crystal & symmetry & functional & total magnetic moment per atom [Bohr magnetons per atom] \\
\hline
Fr2TeI4Br2 & I4/mmm & r²SCAN+rVV10 & 0.00 \\
K2Au15Pb2 & R-3m & r²SCAN & 0.00 \\